First-principles data

Within r2SCAN+rVV10, monolayer CdCl2 stacked on monolayer WSSe is found to have an interlayer adhesion energy of 12.6 meV Å⁻², an interlayer distance d of 3.48 angstrom and an interface dipole Δ of -0.0492 eV. hexagonal La3MgAlTe7 (P63) was studied in r2SCAN+rVV10, where its number of 5p electrons per tellurium atom in filled states equals 4.6 and its occupied Te 5p band center relative to the valence band maximum equals -2.06 eV.